compound, space group, functional, remark, result
CeCmO₄, "P2₁/m, No. 11", DFT (r2SCAN), without scattering by electrons or spins, lattice thermal conductivity along a at 300 K by the Boltzmann equation in r2SCAN 2.74 W/(m K); lattice thermal conductivity along b at 300 K by the Boltzmann equation in r2SCAN 3.88 W/(m K); lattice thermal conductivity along c at 300 K by the Boltzmann equation in r2SCAN 2.23 W/(m K); mean lattice thermal conductivity with one isotope of each element at 300 K by the Boltzmann equation in r2SCAN 2.95 W/(m K); lattice thermal conductivity in its best direction at 300 K by the Boltzmann equation in r2SCAN 3.88 W/(m K)
La2CuInS5, Pnma, r²SCAN shifted to the HSE06 gap, -, refractive index at 589 nm (along a) 3.25; refractive index at 589 nm (along b) 3.00; refractive index at 589 nm (along c) 3.13